Simulation summary

We ran r2SCAN with HSE06 band edges on the Au/SiGe(100) interface and found that its n-type Schottky barrier is 0.852 eV and its p-type Schottky barrier is 0.183 eV.
When P63/mmc Co(10-10) on I4/mmm K2HgO2(001) is calculated with r2SCAN+rVV10 with HSE06 band edges (remark: this method failed a lab check: a barrier's change between two metals on one substrate), the n-type Schottky barrier is 1.74 eV and the p-type Schottky barrier is 1.55 eV.
When Pm-3m MgAg(110) on C2/c Y2SiO5(20-1) is calculated with r2SCAN+rVV10 with HSE06 band edges (remark: this method failed a lab check: a barrier's change between two metals on one substrate), the n-type Schottky barrier is 1.76 eV and the p-type Schottky barrier is 4.80 eV.
We ran r2SCAN+rVV10 with HSE06 band edges on the Ni5Ge3(001)/ScAl3N4(010) [wurtzite (11-20)] interface (remark: this method failed a lab check: a barrier's change between two metals on one substrate) and found that its n-type Schottky barrier is 2.65 eV and its p-type Schottky barrier is 2.39 eV.
We ran r2SCAN+rVV10 with HSE06 band edges on Ni(111) on HfO2(001) (tetragonal zirconia structure) and found that its n-type Schottky barrier is 2.00 eV. Experiment gives Ni on HfO2 a Schottky barrier for electrons of 3.4 eV (ALD film on (100) Si, internal photoemission).
When the GaN/a-Ge0.8Sc0.2O1.9 interface is calculated with r2SCAN with hybrid band edges (remark: a learned potential made the glass; this method failed a lab check: barrier for electrons), the conduction band offset (barrier for electrons) is 1.082 eV.
When P63/mmc Ti(0001) on P63/mmc WSe2(0001) is calculated with r2SCAN+rVV10 with HSE06 band edges (remark: this method failed a lab check: a barrier's change between two metals on one substrate), the n-type Schottky barrier is 0.67 eV and the p-type Schottky barrier is 0.74 eV.
When PtGe on AlGaN2(000-1) is calculated with r2SCAN with HSE06 band edges (remark: this method failed its lab check), the n-type Schottky barrier is 1.99 eV and the p-type Schottky barrier is 2.20 eV.
We ran r2SCAN+rVV10 with HSE06 band edges on the Y2SiO5(001)/Ni(111) interface and found that its n-type Schottky barrier is 3.48 eV.
We ran r2SCAN with hybrid band edges on amorphous Nb0.6Zr0.4O2.3 on 4H-SiC (remark: a learned potential made the glass; this method failed a lab check: barrier for electrons) and found that its conduction band offset (barrier for electrons) is -0.11 eV.
When monolayer WSi2N4/RuAl(110) is calculated with r2SCAN+rVV10 with HSE06 band edges (remark: this method failed a lab check: a barrier's change between two contacts, against spectra), the n-type Schottky barrier is 1.24 eV and the p-type Schottky barrier is 1.45 eV.
When the W5Si3(110)/rhombohedral Al2O3(01-12) interface, coincidence cell 2 is calculated with r2SCAN+rVV10 with HSE06 band edges (remark: this method failed a lab check: a barrier's change between two metals on one substrate), the n-type Schottky barrier is 3.68 eV and the p-type Schottky barrier is 4.52 eV.